Simulation summary

Compound & Space group & Method & net magnetic moment per f.u. [μ_B] \\
\hline
AgAuCu2F12 & C2 & PBEsol & 0.02 \\